DFT results

AgCd2GaS4 [Pmn21] / AMSET without the carriers' screening of phonons (r2SCAN's bands fitted to HSE06's, with spin-orbit coupling) / n-type carrier mobility at 600 K computed with AMSET 79 cm2/V·s / (S²σ)_max (n-type, T = 600 K, AMSET) 3.5 μW/(cm K²) / S (AMSET, n_e = 10¹⁹ cm⁻³, T = 600 K) -183 uV/K / peak n-type ZT at 600 K with an assumed lattice thermal conductivity 0.18 / electron drift mobility along the second-best axis at T = 600 K from AMSET 77 cm2/V·s / intrinsic electron–polar-phonon scattering rate at 600 K 104.7 per ps
tetragonal barium tin phosphide (BaSnP₂) [I-42d], temperature: 600, bands: hse06, carriers: electrons, doping: 19 / AMSET without the carriers' screening of phonons (r2SCAN's bands fitted to HSE06's, with spin-orbit coupling) / n-type carrier mobility at 600 K computed with AMSET 6 cm2/V·s / electron drift mobility along the second-best axis at T = 600 K from AMSET 8 cm2/V·s / POP share of the total electron scattering rate at 600 K (pure crystal) 76 % / intrinsic electron–polar-phonon scattering rate at 600 K 228.8 per ps / AMSET carrier mobility at an n-type doping level of 10¹⁹ cm⁻³ and T = 600 K 6 cm2/V·s / AMSET n-type conductivity at 600 K for n = 10¹⁹ cm⁻³ 10 S/cm
rhombohedral BiCd₂SbI₄ [R3m], temperature: 600, bands: hse06, carriers: electrons, doping: 19 / AMSET without the carriers' screening of phonons (r2SCAN's bands fitted to HSE06's, with spin-orbit coupling) / n-type carrier mobility at 600 K computed with AMSET 13 cm2/V·s / electron drift mobility along the second-best axis at T = 600 K from AMSET 18 cm2/V·s / POP share of the total electron scattering rate at 600 K (pure crystal) 86 % / intrinsic electron–polar-phonon scattering rate at 600 K 189.3 per ps / AMSET carrier mobility at an n-type doping level of 10¹⁹ cm⁻³ and T = 600 K 11 cm2/V·s / AMSET n-type conductivity at 600 K for n = 10¹⁹ cm⁻³ 18 S/cm